{"formula": "monoclinic NiPd6Sb", "sg": "C2/m, no. 12", "xc": "r2SCAN+SOC", "spin magnetization μ₀M [T]": 0.15}
{"formula": "orthorhombic MnNiZn", "sg": "Imm2, no. 44", "xc": "r2SCAN+SOC", "spin magnetization μ₀M [T]": 1.31}